Calculated properties

We ran r²SCAN shifted to the HSE06 gap with spin–orbit coupling on the Sr-Mg-Bi compound SrMg₂Bi₂ (No. 139) and found that its calculated energy difference ΔE (absorption onset minus band gap) is 0.42 eV, its direct absorption edge (α = 10 μm⁻¹) is 1.48 eV, its direct-transition absorption coefficient α(589 nm) is 34 per μm and its maximum theoretical PV efficiency for a 0.5-micrometer-thick absorber (direct absorption only) is 1.1 %. We ran r²SCAN+rVV10 shifted to the HSE06 gap on Rb2Y2HfSe6 (C2/m) and found that its calculated energy difference ΔE (absorption onset minus band gap) is 0.83 eV, its direct absorption edge (α = 10 μm⁻¹) is 3.33 eV, its direct-transition absorption coefficient α(589 nm) is 0.00 per μm and its maximum theoretical PV efficiency for a 0.5-micrometer-thick absorber (direct absorption only) is 2.1 %. We ran r²SCAN+rVV10 shifted to the HSE06 gap on Rb4PrHo3Se8 (R-3m) (remark: 4f levels left out) and found that its calculated energy difference ΔE (absorption onset minus band gap) is 0.63 eV, its direct absorption edge (α = 10 μm⁻¹) is 3.46 eV, its direct-transition absorption coefficient α(589 nm) is 0.00 per μm and its maximum theoretical PV efficiency for a 0.5-micrometer-thick absorber (direct absorption only) is 2.9 %. When Bi₄GeS₇ (No. 164) is calculated with r²SCAN+rVV10 shifted to the HSE06 gap, the calculated energy difference ΔE (absorption onset minus band gap) is 0.46 eV, the direct absorption edge (α = 10 μm⁻¹) is 2.06 eV, the direct-transition absorption coefficient α(589 nm) is 13 per μm and the maximum theoretical PV efficiency for a 0.5-micrometer-thick absorber (direct absorption only) is 22.6 %. We ran r²SCAN+rVV10 shifted to the HSE06 gap on Np₂O₂IBr (No. 99) and found that its calculated energy difference ΔE (absorption onset minus band gap) is 0.44 eV, its direct absorption edge (α = 10 μm⁻¹) is 2.97 eV, its direct-transition absorption coefficient α(589 nm) is 0.00 per μm and its maximum theoretical PV efficiency for a 0.5-micrometer-thick absorber (direct absorption only) is 6.7 %. When CrPS₄ (No. 12) is calculated with r²SCAN+rVV10 shifted to the HSE06 gap, the calculated energy difference ΔE (absorption onset minus band gap) is 0.45 eV, the direct absorption edge (α = 10 μm⁻¹) is 2.90 eV, the direct-transition absorption coefficient α(589 nm) is 0.00 per μm and the maximum theoretical PV efficiency for a 0.5-micrometer-thick absorber (direct absorption only) is 8.7 %. When BiSb₃Te₆ (No. 160) is calculated with r²SCAN+rVV10 shifted to the HSE06 gap, the calculated energy difference ΔE (absorption onset minus band gap) is 0.18 eV, the direct absorption edge (α = 10 μm⁻¹) is 1.02 eV, the direct-transition absorption coefficient α(589 nm) is 120 per μm and the maximum theoretical PV efficiency for a 0.5-micrometer-thick absorber (direct absorption only) is 15.0 %. We ran r²SCAN shifted to the HSE06 gap on Li3Pb2US6 (C2/m) and found that its calculated energy difference ΔE (absorption onset minus band gap) is 0.38 eV, its direct absorption edge (α = 10 μm⁻¹) is 3.06 eV, its direct-transition absorption coefficient α(589 nm) is 0.00 per μm and its maximum theoretical PV efficiency for a 0.5-micrometer-thick absorber (direct absorption only) is 12.5 %. We ran r²SCAN+rVV10 shifted to the HSE06 gap on NaTl₃Ce₂Se₆ (sodium thallium cerium selenide) (No. 12) and found that its calculated energy difference ΔE (absorption onset minus band gap) is 0.37 eV, its direct absorption edge (α = 10 μm⁻¹) is 1.94 eV, its direct-transition absorption coefficient α(589 nm) is 20 per μm and its maximum theoretical PV efficiency for a 0.5-micrometer-thick absorber (direct absorption only) is 23.2 %. We ran r²SCAN+rVV10 shifted to the HSE06 gap on FrGdSe₄ (francium gadolinium selenide) (No. 125) and found that its calculated energy difference ΔE (absorption onset minus band gap) is 0.92 eV, its direct absorption edge (α = 10 μm⁻¹) is 2.69 eV, its direct-transition absorption coefficient α(589 nm) is 0.00 per μm and its maximum theoretical PV efficiency for a 0.5-micrometer-thick absorber (direct absorption only) is 9.2 %. We ran r²SCAN+rVV10 shifted to the HSE06 gap on PdSnS₄ (palladium tin sulfide) (No. 10) and found that its calculated energy difference ΔE (absorption onset minus band gap) is 0.66 eV, its direct absorption edge (α = 10 μm⁻¹) is 1.91 eV, its direct-transition absorption coefficient α(589 nm) is 15 per μm and its maximum theoretical PV efficiency for a 0.5-micrometer-thick absorber (direct absorption only) is 16.2 %. When BaAs₂ (barium arsenide) (No. 14) is calculated with r²SCAN+rVV10 shifted to the HSE06 gap, the calculated energy difference ΔE (absorption onset minus band gap) is 0.40 eV, the direct absorption edge (α = 10 μm⁻¹) is 1.72 eV, the direct-transition absorption coefficient α(589 nm) is 19 per μm and the maximum theoretical PV efficiency for a 0.5-micrometer-thick absorber (direct absorption only) is 22.6 %. When TiNbI6 (C2/m) is calculated with r²SCAN+U+rVV10 shifted to the HSE06 gap, the calculated energy difference ΔE (absorption onset minus band gap) is 0.08 eV, the direct absorption edge (α = 10 μm⁻¹) is 1.52 eV and the maximum theoretical PV efficiency for a 0.5-micrometer-thick absorber (direct absorption only) is 27.5 %. When ZrRuI₆ (zirconium ruthenium iodide) (No. 157) is calculated with r²SCAN+rVV10 shifted to the HSE06 gap, the calculated energy difference ΔE (absorption onset minus band gap) is 0.30 eV, the direct absorption edge (α = 10 μm⁻¹) is 2.70 eV, the direct-transition absorption coefficient α(589 nm) is 0.00 per μm and the maximum theoretical PV efficiency for a 0.5-micrometer-thick absorber (direct absorption only) is 9.5 %. When magnetoplumbite-type Fe₁₂LaO₁₉ is calculated with r²SCAN+U shifted to the HSE06 gap, the calculated energy difference ΔE (absorption onset minus band gap) is 0.38 eV, the direct absorption edge (α = 10 μm⁻¹) is 3.04 eV, the direct-transition absorption coefficient α(589 nm) is 0.68 per μm and the maximum theoretical PV efficiency for a 0.5-micrometer-thick absorber (direct absorption only) is 14.6 %. When RbScTe₂ (rubidium scandium telluride) (No. 194) is calculated with r²SCAN+rVV10 shifted to the HSE06 gap, the calculated energy difference ΔE (absorption onset minus band gap) is 0.67 eV, the direct absorption edge (α = 10 μm⁻¹) is 2.34 eV, the direct-transition absorption coefficient α(589 nm) is 0.00 per μm and the maximum theoretical PV efficiency for a 0.5-micrometer-thick absorber (direct absorption only) is 10.9 %. We ran r²SCAN+rVV10 shifted to the HSE06 gap on Ga3AsTe2Se (Cm) and found that its calculated energy difference ΔE (absorption onset minus band gap) is 0.39 eV, its direct absorption edge (α = 10 μm⁻¹) is 2.54 eV, its direct-transition absorption coefficient α(589 nm) is 2.6 per μm and its maximum theoretical PV efficiency for a 0.5-micrometer-thick absorber (direct absorption only) is 23.0 %. When the Ba-Mg-Sn compound BaMgSn (No. 62) is calculated with r²SCAN shifted to the HSE06 gap, the calculated energy difference ΔE (absorption onset minus band gap) is 0.08 eV, the direct absorption edge (α = 10 μm⁻¹) is 1.08 eV, the direct-transition absorption coefficient α(589 nm) is 59 per μm and the maximum theoretical PV efficiency for a 0.5-micrometer-thick absorber (direct absorption only) is 1.7 %. We ran r²SCAN+rVV10 shifted to the HSE06 gap on TiAg₂BaSe₃S (No. 1) and found that its calculated energy difference ΔE (absorption onset minus band gap) is 0.02 eV, its direct absorption edge (α = 10 μm⁻¹) is 2.26 eV, its direct-transition absorption coefficient α(589 nm) is 5.9 per μm and its maximum theoretical PV efficiency for a 0.5-micrometer-thick absorber (direct absorption only) is 32.1 %. We ran r²SCAN+rVV10 shifted to the HSE06 gap on CaPaTaS₆ (calcium protactinium tantalum sulfide) (No. 163) and found that its calculated energy difference ΔE (absorption onset minus band gap) is 0.06 eV, its direct absorption edge (α = 10 μm⁻¹) is 2.43 eV, its direct-transition absorption coefficient α(589 nm) is 0.00 per μm and its maximum theoretical PV efficiency for a 0.5-micrometer-thick absorber (direct absorption only) is 14.4 %. When Bi₃AlTe₆ (bismuth aluminum telluride) (No. 36) is calculated with r²SCAN+rVV10 shifted to the HSE06 gap, the calculated energy difference ΔE (absorption onset minus band gap) is 0.23 eV, the direct absorption edge (α = 10 μm⁻¹) is 1.34 eV, the direct-transition absorption coefficient α(589 nm) is 65 per μm and the maximum theoretical PV efficiency for a 0.5-micrometer-thick absorber (direct absorption only) is 21.9 %. We ran r²SCAN+U shifted to the HSE06 gap on CrMgSiO₅ (No. 15) and found that its calculated energy difference ΔE (absorption onset minus band gap) is 0.21 eV, its direct absorption edge (α = 10 μm⁻¹) is 2.13 eV and its maximum theoretical PV efficiency for a 0.5-micrometer-thick absorber (direct absorption only) is 23.5 %. When K₂TaVO₆ (potassium tantalum vanadium oxide) (No. 99) is calculated with r²SCAN shifted to the HSE06 gap, the calculated energy difference ΔE (absorption onset minus band gap) is 0.93 eV, the direct absorption edge (α = 10 μm⁻¹) is 3.03 eV, the direct-transition absorption coefficient α(589 nm) is 0.0088 per μm and the maximum theoretical PV efficiency for a 0.5-micrometer-thick absorber (direct absorption only) is 5.2 %. We ran r²SCAN+rVV10 shifted to the HSE06 gap on LiDyTe₂ (lithium dysprosium telluride) (No. 164) (remark: 4f levels left out) and found that its calculated energy difference ΔE (absorption onset minus band gap) is 0.88 eV, its direct absorption edge (α = 10 μm⁻¹) is 2.52 eV, its direct-transition absorption coefficient α(589 nm) is 0.00 per μm and its maximum theoretical PV efficiency for a 0.5-micrometer-thick absorber (direct absorption only) is 8.4 %. We ran r²SCAN shifted to the HSE06 gap on Na₂PdSe₂ (sodium palladium selenide) (No. 36) and found that its calculated energy difference ΔE (absorption onset minus band gap) is 0.56 eV, its direct absorption edge (α = 10 μm⁻¹) is 2.29 eV, its direct-transition absorption coefficient α(589 nm) is 0.70 per μm and its maximum theoretical PV efficiency for a 0.5-micrometer-thick absorber (direct absorption only) is 13.8 %. We ran r²SCAN+U+rVV10 shifted to the HSE06 gap on MoTl₃Br₂Cl₆ (No. 2) and found that its calculated energy difference ΔE (absorption onset minus band gap) is 0.20 eV, its direct absorption edge (α = 10 μm⁻¹) is 3.00 eV, its direct-transition absorption coefficient α(589 nm) is 2.2 per μm and its maximum theoretical PV efficiency for a 0.5-micrometer-thick absorber (direct absorption only) is 22.9 %. When AgY₆Ge₂S₁₄ (No. 1) is calculated with r²SCAN shifted to the HSE06 gap, the calculated energy difference ΔE (absorption onset minus band gap) is 0.04 eV, the direct absorption edge (α = 10 μm⁻¹) is 0.93 eV, the direct-transition absorption coefficient α(589 nm) is 8.4 per μm and the maximum theoretical PV efficiency for a 0.5-micrometer-thick absorber (direct absorption only) is 21.7 %. When CaTcO₄ (calcium technetium oxide) (No. 88) is calculated with r²SCAN shifted to the HSE06 gap, the calculated energy difference ΔE (absorption onset minus band gap) is 0.27 eV, the direct absorption edge (α = 10 μm⁻¹) is 2.83 eV, the direct-transition absorption coefficient α(589 nm) is 6.6 per μm and the maximum theoretical PV efficiency for a 0.5-micrometer-thick absorber (direct absorption only) is 13.2 %. We ran r²SCAN shifted to the HSE06 gap on CuScAs2O7 (C2) and found that its calculated energy difference ΔE (absorption onset minus band gap) is 0.48 eV, its direct absorption edge (α = 10 μm⁻¹) is 3.26 eV, its direct-transition absorption coefficient α(589 nm) is 0.00 per μm and its maximum theoretical PV efficiency for a 0.5-micrometer-thick absorber (direct absorption only) is 9.1 %. We ran r²SCAN+rVV10 shifted to the HSE06 gap on NaPdPaTe₃ (sodium palladium protactinium telluride) (No. 63) and found that its calculated energy difference ΔE (absorption onset minus band gap) is 0.31 eV, its direct absorption edge (α = 10 μm⁻¹) is 1.67 eV, its direct-transition absorption coefficient α(589 nm) is 35 per μm and its maximum theoretical PV efficiency for a 0.5-micrometer-thick absorber (direct absorption only) is 23.8 %. We ran r²SCAN shifted to the HSE06 gap on Na₂RuO₄ (sodium ruthenium oxide) (No. 14) and found that its calculated energy difference ΔE (absorption onset minus band gap) is 0.06 eV, its direct absorption edge (α = 10 μm⁻¹) is 2.76 eV, its direct-transition absorption coefficient α(589 nm) is 0.00 per μm and its maximum theoretical PV efficiency for a 0.5-micrometer-thick absorber (direct absorption only) is 10.7 %. When NiTeO₄ (No. 74) is calculated with r²SCAN+U+rVV10 shifted to the HSE06 gap, the calculated energy difference ΔE (absorption onset minus band gap) is 0.89 eV, the direct absorption edge (α = 10 μm⁻¹) is 4.20 eV, the direct-transition absorption coefficient α(589 nm) is 0.00 per μm and the maximum theoretical PV efficiency for a 0.5-micrometer-thick absorber (direct absorption only) is 2.5 %.